Simulation summary

Crystal; Space group; Functional; Result
triclinic NaHS₄; P-1; r²SCAN+rVV10; "cell volume V (Z = 2) 270.1 Å³; volume per atom 22.51 Å³"
tetragonal HfCrIr₆; P4/mmm; LDA; "cell volume V (Z = 1) 112.3 Å³; volume per atom 14.04 Å³"
monoclinic NaFe₂TiO₆; C2; r²SCAN; cell volume V (Z = 2) 249.4 Å³
LaTiNS2; I212121; PBEsol; "cell volume V 349.6 Å³; number of formula units Z 4"